Simulation summary

crystal; symmetry; functional; remark; total spin moment [μB/formula unit]
HfTi2VO8; No. 10; DFT-LDA; another spin order may be lower; 1.00
Cs2Y2UTe6; No. 12; r²SCAN+rVV10; -; 0.00
Cs2Mg8Te9; No. 221; r²SCAN+rVV10; -; 0.00
Ra2PbTiO6; Fm-3m; r²SCAN; -; 0.00
PrRu3C2; No. 191; GGA-PBE; another spin order may be lower; 1.75
CaVS3; No. 99; MS2; another spin order may be lower; 1.03
HfRu2Te6; No. 7; r²SCAN+rVV10; -; 0.00
Hf2AlN MAX phase; P63/mmc; r²SCANh; -; 0.00
KAg2NbSe4; No. 40; r²SCAN+rVV10; -; 0.00
Zr6MnZn5; No. 71; r²SCAN; -; 0.00
FeNb2S6; No. 12; GGA-PBEsol; other calculations of this phase find no net moment; 2.16
high-temperature monoclinic BiPO4; -; r²SCAN+rVV10; -; 0.00
V2MnPd8; C2/m; r²SCAN; -; 8.22
rock-salt MgSe; Fm-3m; HSE; -; 0.00
Sr2FeRuO6; Fm-3m; HSE; other calculations of this phase find no net moment; 8.0
Pu2ZnGa3; R-3m; GGA-PBEsol; another spin order may be lower; 10.66